First-principles data

magnesium telluride (MgTe) (space group P4_2/mnm, tetragonal), (110) facet, terminated by a half layer of Mg2Te2 over Mg by r2SCAN+rVV10 => shift of the outer Te atoms toward the vacuum, relative to the slab midplane -0.34 angstrom, shift of the outer Mg atoms toward the vacuum, relative to the slab midplane -0.85 angstrom
Ba4Bi3O10 (space group I4/mmm, tetragonal), (105) facet, terminated by a half layer of Ba2O over O by r2SCAN => shift of the outer O atoms toward the vacuum, relative to the slab midplane -0.43 angstrom
Ba7Al13 (space group P-3m1), (0001) surface, ending in half a plane of Ba over Al by r2SCAN => shift of the outer Ba atoms toward the vacuum, relative to the slab midplane -0.73 angstrom
ZrAu3 (space group Pmmn, orthorhombic), (021) facet, terminated by ZrAu3 over ZrAu3 by r2SCAN => shift of the outer Zr atoms toward the vacuum, relative to the slab midplane -0.33 angstrom
sodium yttrium oxide (NaYO2) (space group C2/c, monoclinic), (001) facet, terminated by O over NaY by r2SCAN => shift of the outer O atoms toward the vacuum, relative to the slab midplane -0.11 angstrom
AuCu3-type YSn3, (110) facet, terminated by a half layer of Sn over YSn by r2SCAN => shift of the outer Sn atoms toward the vacuum, relative to the slab midplane -0.05 angstrom
barium metatantalate (BaTa2O6) (space group Pbam, orthorhombic), (100) facet, terminated by O over O and O by r2SCAN => shift of the outer O atoms toward the vacuum, relative to the slab midplane -0.08 angstrom
ZrPtGe (space group Pnma, orthorhombic), (001) facet, terminated by Pt over Ge by r2SCAN => shift of the outer Pt atoms toward the vacuum, relative to the slab midplane -0.26 angstrom
SnB2O3F2 (space group P31m, trigonal), (10-10) facet, terminated by a half layer of SnO over BF by r2SCAN => shift of the outer Sn atoms toward the vacuum, relative to the slab midplane -0.28 angstrom, shift of the outer O atoms toward the vacuum, relative to the slab midplane -0.77 angstrom
Rb2UO2Cl4·2H2O (space group P-1, triclinic), (010) facet, terminated by Cl over H by r2SCAN => shift of the outer Cl atoms toward the vacuum, relative to the slab midplane -0.05 angstrom
SmCrS3 (space group Pnma, orthorhombic), (100) facet, terminated by S over Sm by r2SCAN => shift of the outer S atoms toward the vacuum, relative to the slab midplane 0.13 angstrom
C10H12MnN2O6 (space group C2/c, monoclinic), (110) facet, terminated by H (out of NH2) over H (out of CH), H (out of OH), C (out of C2H), C, H, H, CH (out of C2H), O (out of OH), C (out of CH), NH (out of NH2) and CO by r2SCAN+rVV10 => shift of the outer H atoms toward the vacuum, relative to the slab midplane 0.02 angstrom
Nd3Pt7Sb4 (space group C2/m, monoclinic), (010) facet, terminated by Nd3Pt7Sb4 over Nd3Pt7Sb4 by r2SCAN => shift of the outer Sb atoms toward the vacuum, relative to the slab midplane 0.38 angstrom
AgTaO(SeO3)2 (space group Cmcm, orthorhombic), (100) facet, terminated by Se over O by r2SCAN+rVV10 => shift of the outer Se atoms toward the vacuum, relative to the slab midplane -0.06 angstrom
ThAu2Si2 (space group I4/mmm), (101) surface, ending in half a plane of Th over Au by r2SCAN => shift of the outer Th atoms toward the vacuum, relative to the slab midplane -0.42 angstrom
CaBi2 (space group Cmcm, orthorhombic), (010) facet, terminated by Bi over Ca by r2SCAN+rVV10 => shift of the outer Bi atoms toward the vacuum, relative to the slab midplane 0.17 angstrom
LaInO (space group P4/nmm), (100) surface, ending in LaInO over LaInO by r2SCAN => shift of the outer La atoms toward the vacuum, relative to the slab midplane -0.11 angstrom, shift of the outer In atoms toward the vacuum, relative to the slab midplane -0.88 angstrom, shift of the outer O atoms toward the vacuum, relative to the slab midplane 0.02 angstrom
Nb6RhPd (space group Pm-3, cubic), (110) facet, terminated by a half layer of Nb over 2 Nb and RhPd by r2SCAN => shift of the outer Nb atoms toward the vacuum, relative to the slab midplane -0.29 angstrom
La4N2S3 (space group Pnnm, orthorhombic), (100) facet, terminated by a half layer of S over N by r2SCAN => shift of the outer S atoms toward the vacuum, relative to the slab midplane -0.14 angstrom
C40 vanadium disilicide, (10-10) facet, terminated by a half layer of V over 2 Si by r2SCAN => shift of the outer V atoms toward the vacuum, relative to the slab midplane -0.17 angstrom
škáchaite (CaCo(CO3)2), (0001) facet, terminated by a half layer of Co over CO3 by r2SCAN+U => shift of the outer Co atoms toward the vacuum, relative to the slab midplane -0.34 angstrom
Bi3FeO6 (space group Cmc2_1, orthorhombic), (010) facet, terminated by 2 O over O by r2SCAN+U => shift of the outer O atoms toward the vacuum, relative to the slab midplane -0.11 angstrom
Ca5Ge3O11 (space group P-1, triclinic), (100) facet, terminated by 2 O over Ca (out of CaGe), Ge (out of CaGe) and 2 O by r2SCAN => shift of the outer O atoms toward the vacuum, relative to the slab midplane -0.12 angstrom
Rb2In3 (space group I4/mmm, tetragonal), (101) facet, terminated by Rb over In by r2SCAN => shift of the outer Rb atoms toward the vacuum, relative to the slab midplane 0.51 angstrom